| formula | symmetry | system | method | remark | result |
|---|---|---|---|---|---|
| RbKPtH2 | No. 160 | - | r²SCAN+rVV10 | doubtful | directionally averaged hole effective mass (harmonic mean) 8.845 m_0 |
| LiAg3ZrSe4 | No. 215 | - | r²SCAN+SOC | - | directionally averaged hole effective mass (harmonic mean) 0.621 m_0 |
| ScY6GaN8 | P3m1 | - | DFT-PBEsol | - | directionally averaged hole effective mass (harmonic mean) 0.306 m_0; median energy of optical transitions 5.050 eV |
| Ca2Hf3O8 | No. 12 | - | MS0 | doubtful | directionally averaged hole effective mass (harmonic mean) 2.006 m_0 |
| Pb2CdSnSe4 | No. 160 | - | optB88-vdW | - | directionally averaged hole effective mass (harmonic mean) 0.254 m_0 |
| ordered Sn0.25Ge0.5Si0.25O2 | No. 65 | ε_[010] = -1.6%, uniaxial | DFT-PBEsol | - | directionally averaged hole effective mass (harmonic mean) 1.346 m_0; E_strain 3.673 meV/atom; axial stress under uniaxial loading (tensile positive) -7.248 GPa |
| ordered Mg0.2Zn0.8S0.4Se0.6 | No. 160 | - | DFT-r2SCAN | - | directionally averaged hole effective mass (harmonic mean) 0.393 m_0 |
| Al5P2As2Sb | R3m | - | DFT-PBEsol | doubtful: the gap is so narrow that the bands may be inverted | directionally averaged hole effective mass (harmonic mean) 0.281 m_0 |
| Cd3Zn3S5Se | No. 156 | - | DFT-r2SCAN | - | directionally averaged hole effective mass (harmonic mean) 0.422 m_0 |
| wurtzite-derived Zn2PN3 | - | - | DFT-r2SCAN | - | directionally averaged hole effective mass (harmonic mean) 0.847 m_0 |
| Pb2CdS2Se | No. 44 | +2.25% shear deformation between [001] and [100] | TASK | - | directionally averaged hole effective mass (harmonic mean) 0.305 m_0 |
| MgCd2BeSe4 | No. 6 | - | DFT-PBEsol | - | directionally averaged hole effective mass (harmonic mean) 0.339 m_0; GH 18.75 GPa; isotropic Young's modulus in the Voigt–Reuss–Hill (VRH) scheme 50.40 GPa; VRH Poisson's ratio 0.344; polycrystalline P-wave velocity 4.029 km s⁻¹ |
| BaSr3Ca4Sn4 | Pm | - | DFT-PBEsol | doubtful: the gap is so narrow that the bands may be inverted | directionally averaged hole effective mass (harmonic mean) 0.336 m_0 |
| LiAgAlGaS4 | I-4 | - | DFT-r2SCAN | doubtful | directionally averaged hole effective mass (harmonic mean) 1.265 m_0 |
| Li2RuZnC6N6 | No. 225 | - | DFT-r2SCAN | - | directionally averaged hole effective mass (harmonic mean) 1.804 m_0 |
| N | No. 2 | ε_[010] = +0.75%, uniaxial | GAM | doubtful | directionally averaged hole effective mass (harmonic mean) 5.147 m_0 |